When Al$_2$Hf$_2$Pt [P4/mbm] is calculated with r2SCAN, the mean Hf Bader volume is 16.0 Å³, the mean Pt Bader volume is 32.3 Å³ and the mean Al Bader volume is 11.6 Å³.
When Y6Pd5Pt [Cmmm] is calculated with r2SCAN, the mean Y Bader volume is 15.3 Å³, the mean Pd Bader volume is 26.9 Å³ and the mean Pt Bader volume is 29.8 Å³.
When Mn2Pd9Ag [P4/mmm] is calculated with r2SCAN, the mean Mn Bader volume is 10.8 Å³, the mean Pd Bader volume is 16.0 Å³ and the mean Ag Bader volume is 14.9 Å³.
We ran r2SCAN on TiNiP2 [P4/nmm] and found that its mean Ti Bader volume is 9.4 Å³, its mean Ni Bader volume is 10.2 Å³ and its mean P Bader volume is 16.2 Å³.
We ran r2SCAN on CsF$_6$PbRh [Imma] and found that its mean Cs Bader volume is 36.6 Å³, its mean Pb Bader volume is 21.4 Å³, its mean Rh Bader volume is 12.3 Å³ and its mean F Bader volume is 15.3 Å³.
We ran r2SCAN on GeLi$_2$MnSe$_4$ [Pc] and found that its mean Li Bader volume is 3.9 Å³, its mean Mn Bader volume is 15.6 Å³, its mean Ge Bader volume is 15.7 Å³ and its mean Se Bader volume is 38.6 Å³.
We ran r²SCAN+rVV10 on I$_2$Mg$_2$Te [R-3m] and found that its mean Mg Bader volume is 6.6 Å³, its mean Te Bader volume is 44.9 Å³ and its mean I Bader volume is 48.3 Å³.
When CaPd4ZnSn2 [R-3m] is calculated with r2SCAN, the mean Ca Bader volume is 13.4 Å³, the mean Pd Bader volume is 20.3 Å³, the mean Zn Bader volume is 11.6 Å³ and the mean Sn Bader volume is 20.2 Å³.